Simulation summary

crystal  space group  case  functional  remark  result
Ba$_{2}$YFeO$_{5}$  P2$_{1}$/c, No. 14  -  r²SCAN+U  -  V$_{zz}$ at the Y nucleus 8.85 ×10²¹ V/m²; EFG asymmetry (Y) 0.34; V$_{zz}$ at the Fe nucleus -3.61 ×10²¹ V/m²; EFG asymmetry (Fe) 0.84
ordered LiMg$_{0.5}$Hg$_{0.5}$F$_{3}$  R3, No. 146  -  DD-PBE0  -  calculated bandgap 7.7 eV
TiCr$_{2}$Mn  F-43m, No. 216  -  HISS  -  average volume per atom 12 Å^3/atom
W  Im-3m  Ag migration by the vacancy mechanism, bcc, on W's site, paired with a vacancy of W  DFT (r2SCAN)  -  migration energy (E$_{m}$) for three-dimensional transport 1.96 eV; max. E$_{TS}$ over solute jumps 0.70 eV; activation energy for diffusion 5.01 eV; vacancy formation energy (E$_{vf}$) 3.67 eV; binding energy between a solute atom and a vacancy (positive if favourable) 0.62 eV
MgTi2Pt3  P4/mmm  -  DFT (r2SCAN)  -  formation energy -1.0 eV/atom
paramontroseite VO$_{2}$  -  -  r²SCAN+U  -  vibrational Helmholtz free energy at 50 K 75 meV per atom; vibrational Helmholtz free energy at 100 K 75 meV per atom; vibrational Helmholtz free energy at 200 K 69 meV per atom; vibrational Helmholtz free energy at 298 K 56 meV per atom; vibrational Helmholtz free energy at 600 K -16 meV per atom; vibrational Helmholtz free energy at 1000 K -167 meV per atom
Pb$_{2}$RuBiO$_{6}$  -  (001)-oriented film, about 8 Å thick (on the ordered crystal's own axes), with Ba for the outermost Pb  HISS  -  largest on-site spin moment 1.774 μB
In$_{8}$N$_{3}$Sb$_{5}$  Cm, No. 8  neutral indium vacancy (V$_{In}$) (site 1 of 8), 48-atom cell, from the pure elements  hybrid DFT (HSE06)  doubtful: it includes the strain energy of another functional's geometry  defect formation energy 1.0 eV
C$_{8}$H$_{17}$NO$_{2}$  P2$_{1}$, No. 4  -  r²SCAN+rVV10  -  elastic constant C$_{44}$ 7.0 GPa; elastic constant C$_{55}$ 7.9 GPa; elastic constant C$_{66}$ 5.5 GPa; elastic constant C$_{15}$ -2.1 GPa; elastic constant C$_{25}$ -0.6 GPa; elastic constant C$_{35}$ 3.4 GPa
CuS6Br2  P-1  -  r²SCAN+rVV10  -  hole density-of-states effective mass 4.2 m_e; N$_{v}$ at 300 K 2.1e+20 cm⁻³; E(VB) − E(VB−1) in the spin channel of the valence-band maximum 0.00 eV
C$_{22}$H$_{4}$F$_{8}$O$_{2}$  P-1, No. 2  -  r²SCAN+rVV10  -  elastic constant C$_{45}$ -1.7 GPa; elastic constant C$_{46}$ -4.2 GPa; elastic constant C$_{56}$ -0.3 GPa
Fm-3m CoSi2(110) on Pnma NdGaO3(100)  -  -  r²SCAN+rVV10 with HSE06 band edges  this method failed a lab check: a barrier's change between two metals on one substrate; 4f levels left out  φ$_{Bn}$ 2.61 eV; φ$_{Bp}$ 3.06 eV